monoclinic SrZnAl (space group C2/m, No. 12)
functional: DFT-r2SCAN
unit-cell volume (12 atoms): 292.8 Å³
volume per atom: 24.40 Å³